* ordered Zr0.25Ti0.75Pd3 in P4/mmm, #123: r2SCAN wavelength of the reflectance dip 460 nm, R at the reflectance dip 57 %
* Au1 C3 Ti4 in P63/mmc, #194: r2SCAN wavelength of the reflectance dip 510 nm, R at the reflectance dip 41 %
* Sc4Sb2O in I4/mmm: r2SCAN wavelength of the reflectance dip 570 nm, R at the reflectance dip 28 %
* Au1 Eu2 Ge3 in Fmmm, #69: r2SCAN wavelength of the reflectance dip 700 nm, R at the reflectance dip 41 %